{"formula": "tetragonal Zn₆TiMg", "sg": "P4/mmm", "xc": "r2SCAN", "plasma energy [eV]": 5.50, "root-mean-square Fermi velocity [×10⁵ m/s]": 5.90, "ρ_0λ product [×10⁻¹⁶ Ω m²]": 10.3, "smallest intraband plasma frequency [eV]": 5.25, "largest principal plasma frequency [eV]": 5.97, "product of resistivity and electron mean free path along the most favourable axis [×10⁻¹⁶ Ω m²]": 8.79}
{"formula": "orthorhombic Ga₅Ca₆", "sg": "Immm", "xc": "r2SCAN", "plasma energy [eV]": 3.32, "root-mean-square Fermi velocity [×10⁵ m/s]": 4.33, "ρ_0λ product [×10⁻¹⁶ Ω m²]": 21.5, "smallest intraband plasma frequency [eV]": 2.98, "largest principal plasma frequency [eV]": 3.68, "product of resistivity and electron mean free path along the most favourable axis [×10⁻¹⁶ Ω m²]": 20.4}
{"formula": "orthorhombic Pt₃NiV₂", "sg": "Pmm2", "xc": "r2SCAN", "plasma energy [eV]": 3.61, "root-mean-square Fermi velocity [×10⁵ m/s]": 3.24, "ρ_0λ product [×10⁻¹⁶ Ω m²]": 14.4, "smallest intraband plasma frequency [eV]": 2.22, "largest principal plasma frequency [eV]": 4.73, "product of resistivity and electron mean free path along the most favourable axis [×10⁻¹⁶ Ω m²]": 8.80}
{"formula": "hexagonal Ag₂NiMg₆", "sg": "P6̄2m", "xc": "r2SCAN", "plasma energy [eV]": 5.78, "root-mean-square Fermi velocity [×10⁵ m/s]": 7.79, "ρ_0λ product [×10⁻¹⁶ Ω m²]": 12.2, "smallest intraband plasma frequency [eV]": 5.05, "largest principal plasma frequency [eV]": 6.11, "product of resistivity and electron mean free path along the most favourable axis [×10⁻¹⁶ Ω m²]": 11.6}
{"formula": "ScMn2Pd5", "sg": "I4/mmm", "xc": "r2SCAN", "plasma energy [eV]": 3.71, "root-mean-square Fermi velocity [×10⁵ m/s]": 4.96, "ρ_0λ product [×10⁻¹⁶ Ω m²]": 20.9, "smallest intraband plasma frequency [eV]": 3.67, "largest principal plasma frequency [eV]": 3.73, "product of resistivity and electron mean free path along the most favourable axis [×10⁻¹⁶ Ω m²]": 19.9}
{"formula": "monoclinic CoLa₃C₄", "sg": "C2/m", "xc": "r2SCAN", "plasma energy [eV]": 2.03, "root-mean-square Fermi velocity [×10⁵ m/s]": 3.93, "ρ_0λ product [×10⁻¹⁶ Ω m²]": 50.5, "smallest intraband plasma frequency [eV]": 1.49, "largest principal plasma frequency [eV]": 2.66, "product of resistivity and electron mean free path along the most favourable axis [×10⁻¹⁶ Ω m²]": 30.9}
{"formula": "monoclinic Cu₂AgTeS", "sg": "P2₁/m", "xc": "r2SCAN", "plasma energy [eV]": 2.71, "root-mean-square Fermi velocity [×10⁵ m/s]": 3.30, "ρ_0λ product [×10⁻¹⁶ Ω m²]": 24.2, "smallest intraband plasma frequency [eV]": 1.80, "largest principal plasma frequency [eV]": 3.19, "product of resistivity and electron mean free path along the most favourable axis [×10⁻¹⁶ Ω m²]": 17.3}
{"formula": "CaAcZnGa", "sg": "F-43m", "xc": "r2SCAN", "plasma energy [eV]": 3.77, "root-mean-square Fermi velocity [×10⁵ m/s]": 6.44, "ρ_0λ product [×10⁻¹⁶ Ω m²]": 24.1}
{"formula": "tetragonal RhFeMg", "sg": "P4/nmm", "xc": "r2SCAN", "plasma energy [eV]": 4.85, "root-mean-square Fermi velocity [×10⁵ m/s]": 6.54, "ρ_0λ product [×10⁻¹⁶ Ω m²]": 15.3, "smallest intraband plasma frequency [eV]": 4.79, "largest principal plasma frequency [eV]": 4.88, "product of resistivity and electron mean free path along the most favourable axis [×10⁻¹⁶ Ω m²]": 13.7}
{"formula": "monoclinic In₃IrSr", "sg": "P2₁/m", "xc": "r2SCAN", "plasma energy [eV]": 3.87, "root-mean-square Fermi velocity [×10⁵ m/s]": 5.67, "ρ_0λ product [×10⁻¹⁶ Ω m²]": 19.8, "smallest intraband plasma frequency [eV]": 2.92, "largest principal plasma frequency [eV]": 4.67, "product of resistivity and electron mean free path along the most favourable axis [×10⁻¹⁶ Ω m²]": 14.2}
{"formula": "tetragonal Ga₂Zr₅Sb", "sg": "I4/mcm", "xc": "r2SCAN", "plasma energy [eV]": 2.52, "root-mean-square Fermi velocity [×10⁵ m/s]": 2.36, "ρ_0λ product [×10⁻¹⁶ Ω m²]": 19.7, "smallest intraband plasma frequency [eV]": 2.17, "largest principal plasma frequency [eV]": 2.67, "product of resistivity and electron mean free path along the most favourable axis [×10⁻¹⁶ Ω m²]": 18.0}
{"formula": "ScCdSn", "sg": "Cmmm", "xc": "r2SCAN", "plasma energy [eV]": 4.09, "root-mean-square Fermi velocity [×10⁵ m/s]": 5.69, "ρ_0λ product [×10⁻¹⁶ Ω m²]": 18.0, "smallest intraband plasma frequency [eV]": 3.77, "largest principal plasma frequency [eV]": 4.57, "product of resistivity and electron mean free path along the most favourable axis [×10⁻¹⁶ Ω m²]": 14.1}
{"formula": "ZrTi2Pd8", "sg": "C2/m", "xc": "r2SCAN", "plasma energy [eV]": 2.85, "root-mean-square Fermi velocity [×10⁵ m/s]": 2.90, "ρ_0λ product [×10⁻¹⁶ Ω m²]": 19.5, "smallest intraband plasma frequency [eV]": 2.62, "largest principal plasma frequency [eV]": 2.98, "product of resistivity and electron mean free path along the most favourable axis [×10⁻¹⁶ Ω m²]": 17.1}
{"formula": "orthorhombic In₅ZnSc₆", "sg": "Cmmm", "xc": "r2SCAN", "plasma energy [eV]": 3.24, "root-mean-square Fermi velocity [×10⁵ m/s]": 4.16, "ρ_0λ product [×10⁻¹⁶ Ω m²]": 22.6, "smallest intraband plasma frequency [eV]": 2.40, "largest principal plasma frequency [eV]": 3.65, "product of resistivity and electron mean free path along the most favourable axis [×10⁻¹⁶ Ω m²]": 19.2}
{"formula": "trigonal GaLaSi₂", "sg": "P3̄m1", "xc": "r2SCAN", "plasma energy [eV]": 3.79, "root-mean-square Fermi velocity [×10⁵ m/s]": 5.58, "ρ_0λ product [×10⁻¹⁶ Ω m²]": 21.9, "smallest intraband plasma frequency [eV]": 2.11, "largest principal plasma frequency [eV]": 4.39, "product of resistivity and electron mean free path along the most favourable axis [×10⁻¹⁶ Ω m²]": 16.9}
{"formula": "rhombohedral GaRuCo₂Sc₄", "sg": "R3̄m", "xc": "r2SCAN", "plasma energy [eV]": 1.98, "root-mean-square Fermi velocity [×10⁵ m/s]": 2.59, "ρ_0λ product [×10⁻¹⁶ Ω m²]": 35.1, "smallest intraband plasma frequency [eV]": 1.65, "largest principal plasma frequency [eV]": 2.12, "product of resistivity and electron mean free path along the most favourable axis [×10⁻¹⁶ Ω m²]": 30.9}